When Si7C [P-43m] is calculated with PBEsol, the volume of the conventional unit cell (Z = 1) is 137.5 Å³ and the volume per atom is 17.19 Å³.
When Sn₂InMg₆ [#71] is calculated with r2SCAN, the cell volume V (18 atoms) is 412.2 Å³.
We ran r2SCAN on Hg₄Mg₂S₂TeSe₃ [#1] and found that its volume of the conventional unit cell (12 atoms) is 337.3 Å³.
We ran r²SCAN+rVV10 on Pb₂PoS [#166] and found that its unit cell volume (hexagonal axes) is 370.7 Å³, its number of formula units Z is 3 and its volume per atom is 30.89 Å³.
When Sn [#206] is calculated with WC, the unit cell volume (16 atoms) is 511.4 Å³ and the volume per atom is 31.96 Å³.
When SnCr₂SeO₈ [#65] is calculated with r²SCAN+U, the unit cell volume is 246.5 Å³, the number of atoms in the cell is 24 and the volume per atom is 10.27 Å³.
When PdAgB2F8 [P-3m1] is calculated with PBEsol, the unit-cell volume is 170.5 Å³, the number of formula units Z is 1 and the volume per atom is 14.21 Å³.
When AlRh₆Ti₅ [#71] is calculated with r2SCAN, the volume of the unit cell is 347.5 Å³ and the number of formula units Z is 2.
We ran PBEsol on schiavinatoite (BNbO₄) and found that its unit cell volume is 211.9 Å³ and its number of atoms in the cell is 24.
When Al₂SeS [#164] is calculated with PBE+D3(BJ), the volume of the conventional unit cell is 183.7 Å³, the number of formula units Z is 2 and the volume per atom is 22.96 Å³.
When ScRbCl₂F₂ [#123] is calculated with r2SCAN, the unit-cell volume (6 atoms) is 140.2 Å³.
We ran WC on wurtzite HgTe and found that its cell volume (4 atoms) is 139.8 Å³.